DFT results

At the r²SCAN+rVV10 level, Ga3InSe6 (P1, triclinic) shows a cell volume of 515.8 Å³ and a number of atoms in the cell of 20.
At the r2SCAN level, Rb13O7 (Imm2) shows a cell volume of 1065 Å³, a number of atoms in the cell of 40 and a volume per atom of 26.62 Å³.
According to r2SCAN, TaW2Mo (Immm) has a cell volume of 130.1 Å³, a number of atoms in the cell of 8 and a volume per atom of 16.26 Å³.
At the HSEsol level, AlSb shows a cell volume (8 atoms) of 230.5 Å³ and a volume per atom of 28.81 Å³.
At the r²SCAN+rVV10 level, Br2Cl2HgK2 (Pbam, orthorhombic) shows a cell volume of 422.1 Å³ and a number of atoms in the cell of 14.
At the rev-vdW-DF2 level, Bi3S2SbTe4 (R3m, rhombohedral) shows a cell volume (hexagonal axes, 30 atoms) of 931.3 Å³ and a volume per atom of 31.04 Å³.
At the PET-OMAD-S (machine-learned potential) level, SrPd5 (P6/mmm) shows a cell volume (Z = 1) of 108.5 Å³ and a volume per atom of 18.08 Å³.
At the LDA level, Ge3Ru4V (I4/mmm, tetragonal) shows a cell volume of 209.6 Å³ and a number of atoms in the cell of 16.
At the SOGGA level, Al5As5ScSe (P1, triclinic) shows a cell volume of 221.2 Å³ and a number of atoms in the cell of 12.
According to MACE-MPA-0 (machine-learned potential), Au2SbTe (Amm2, orthorhombic) has a cell volume of 203.9 Å³ and a number of formula units Z of 2.
According to SevenNet-l3i5+D3(BJ) (machine-learned potential), O8W2Zr (P-3m1, trigonal) has a cell volume (Z = 1) of 185.0 Å³.
At the PET-OMAD-S (machine-learned potential) level, TiTaSi4 (F222) shows a cell volume of 338.1 Å³ and a number of atoms in the cell of 24.
According to HSE06, ClIO2PbSrZn (Cm, monoclinic) has a cell volume (14 atoms) of 336.3 Å³.
At the MACE-MPA-0 (machine-learned potential) level, AgCs4Cu3O4 (Fmm2, orthorhombic) shows a cell volume (Z = 4) of 1264 Å³.
According to MEAM (force field), CoMn (P-6m2, hexagonal) has a cell volume of 22.97 Å³ and a number of formula units Z of 1.
At the r²SCAN+SOC level, dolomite-type B2BaO6Sn shows a cell volume (hexagonal axes) of 387.5 Å³ and a number of atoms in the cell of 30.